Simulation summary

K2SiP2 (Ibam)
functional: r2SCAN+rVV10
heat capacity at 50 K and constant volume: 35.5 J/(mol K)
heat capacity at 100 K and constant volume: 70.0 J/(mol K)
heat capacity at 200 K and constant volume: 100.0 J/(mol K)
heat capacity at 298 K and constant volume: 111.5 J/(mol K)
heat capacity at 600 K and constant volume: 121.0 J/(mol K)
heat capacity at 1000 K and constant volume: 123.5 J/(mol K)

TaRuAs (F-43m)
functional: DFT-r2SCAN
heat capacity at 50 K and constant volume: 15.3 J/(mol K)
heat capacity at 100 K and constant volume: 43.2 J/(mol K)
heat capacity at 200 K and constant volume: 64.2 J/(mol K)
heat capacity at 298 K and constant volume: 69.6 J/(mol K)
heat capacity at 600 K and constant volume: 73.5 J/(mol K)
heat capacity at 1000 K and constant volume: 74.4 J/(mol K)

CuCo3(PO4)4 (Pm)
functional: r2SCAN+U
heat capacity at 50 K and constant volume: 48 J/(mol K)
heat capacity at 100 K and constant volume: 149 J/(mol K)
heat capacity at 200 K and constant volume: 300 J/(mol K)
heat capacity at 298 K and constant volume: 391 J/(mol K)
heat capacity at 600 K and constant volume: 521 J/(mol K)
heat capacity at 1000 K and constant volume: 566 J/(mol K)

BaPr2CoS5 (I4/mcm)
functional: DFT-r2SCAN
heat capacity at 50 K and constant volume: 72.0 J/(mol K)
heat capacity at 100 K and constant volume: 142.2 J/(mol K)
heat capacity at 200 K and constant volume: 193.5 J/(mol K)
heat capacity at 298 K and constant volume: 208.8 J/(mol K)
heat capacity at 600 K and constant volume: 220.5 J/(mol K)
heat capacity at 1000 K and constant volume: 223.2 J/(mol K)